Computed values

When NbWIr2 (P4/mmm, #123) is calculated with r²SCAN, the mean Bader basin volume (Nb) is 11.8 Å³, the mean Bader basin volume (W) is 14.1 Å³ and the mean Bader basin volume (Ir) is 17.7 Å³. We ran r²SCAN+rVV10 on ZrSnBi (001) (P4/nmm, #129) (terminated by Bi over Zr) and found that its work function is 4.5 eV. When L12 Mn3Rh (110) (Pm-3m, #221) (terminated by half a layer of MnRh over 2 Mn) is calculated with r²SCAN, the tensile surface stress averaged over directions is 1.4 N/m. We ran r²SCAN+rVV10 with HSE06 band edges on Ga_{Al} in Ga2AlSb3 (I-4m2, #119) (at the chemical potential limit most favorable to the defect) and found that its formation energy with Fermi level at valence band top (charge 0) is -0.03 eV and its formation energy with Fermi level at valence band top (charge -1) is 1.82 eV. We ran r²SCAN+D4 on GeP3 (0001) (R-3m, #166) and found that its work function is 5.1 eV. We ran r²SCAN on Hf2ZrFe (Cmcm, #63) and found that its plasma frequency is 2.59 eV, its rms Fermi velocity is 2.30 ×10⁵ m/s, its resistivity times mean free path is 18.3 ×10⁻¹⁶ Ω m², its lowest plasma frequency is 1.77 eV, its highest plasma frequency is 3.70 eV and its resistivity times mean free path along best axis is 10.0 ×10⁻¹⁶ Ω m². When Cs2SrMnBr6 (P-3m1) is calculated with r²SCAN, the mean electron effective mass is 1.88 electron masses. When AlNbMoO7 (P1, #1) is calculated with r²SCAN+rVV10, the density is 5.09 g/cm³, the energy above competing phases is 39 meV/atom and the cohesive energy is 6.32 eV/atom. We ran PET-MAD-S 1.6 (machine-learned potential) on GaAl3BAs5 (R3m, #160) and found that its volume is 21 Å³ per atom. When Pb2TiRuO6 (P4/mmm, #123) is calculated with MACE-MPA-0 (machine-learned potential), the formation energy is -1.8 eV per atom. When Y4GaBi (C2/c) is calculated with r²SCAN, the computed band gap is 0.0 eV. We ran Boltzmann equation in PET-MAD, on a structure that the potential relaxed and DFT didn't on Ba10HgPtV6O24 (P3) (temperature: 300) and found that its mean width of the phonons, as a share of their frequency, at 300 K by the Boltzmann equation in a learned potential is 8.09 %.